DFT results

When C16H14O6Zn (P21) is calculated with r2SCAN+rVV10, the mean Zn Bader volume is 10.4 Å³, the mean H Bader volume is 5.3 Å³, the mean C Bader volume is 9.4 Å³ and the mean O Bader volume is 15.9 Å³.
When the Mn3Zn3O8 (1 1 -1) surface (C2/m, monoclinic) (top layer a half layer of Zn, then Mn2O4, from the bulk band edges) is calculated with r2SCAN meta-GGA, the surface ionization potential (IP) is 4.42 eV.
We ran r2SCAN meta-GGA on AgZnF3 (R-3) and found that its electric field gradient V_zz at F is -5.44 ×10²¹ V/m² and its EFG asymmetry parameter η at the F site is 0.39.
We ran r2SCAN+rVV10 with HSE06 band edges on the point defect Zn_Te in BeZn3Te4 (P-43m, cubic) (defect formation energy minimized over growth conditions) and found that its formation energy (charge +2, Fermi level at VBM) is 1.72 eV, its formation energy (charge +1, Fermi level at VBM) is 2.29 eV, its formation energy (charge 0, Fermi level at VBM) is 3.07 eV, its formation energy (charge -1, Fermi level at VBM) is 4.42 eV, its formation energy (charge -2, Fermi level at VBM) is 6.27 eV and its formation energy (charge -3, Fermi level at VBM) is 9.17 eV.
We ran r2SCAN+rVV10 on ZnCs2SiS4 (Fddd, orthorhombic) and found that its m_h* along a is 0.86 m_0, its hole eff. mass (c direction) is 2.3 m_0 and its m*_h,b is 7.7 m_0.
We ran HSE06+D3 on NdPd3H4 (P-421m) and found that its mean atomic volume is 10.3 A^3/atom.
We ran r2SCAN meta-GGA on In4CuRhSc2 (Amm2, orthorhombic) and found that its interband ε_2 at 0.5 eV is 53, its interband ε_2 at 0.75 eV is 41, its interband ε_2 at 1 eV is 30, its interband ε_2 at 1.25 eV is 27, its interband ε_2 at 1.5 eV is 26 and its interband ε_2 at 2 eV is 16.
We ran r2SCAN with HSE06 band edges on Cl on O's site in CaZn(CO3)2 (R-3) (in the growth that favours it most) and found that its midgap formation energy is 2.90 eV.
We ran r2SCAN+U on V5Cs2O13 (I4mm, tetragonal) and found that its mean atomic volume is 17.9 A^3/atom.
We ran r2SCAN meta-GGA on Ca4Ag3CsF12 (Im-3, cubic) and found that its mean atomic volume is 16.0 A^3/atom.
We ran r2SCAN meta-GGA on the Bi2TbO4Br (0 0 1) surface (P4/mmm, tetragonal) (top layer a half layer of Br, then Bi, from the bulk band edges) (remark: 4f levels left out) and found that its E_vac − E_CBM is 5.23 eV.
We ran r2SCAN+rVV10 on P4/nmm HfSiS(001) on I-42d AgGaS2(103) (remark: this method failed a lab check: work of separation) and found that its work of separation W_sep is 0.37 J m⁻².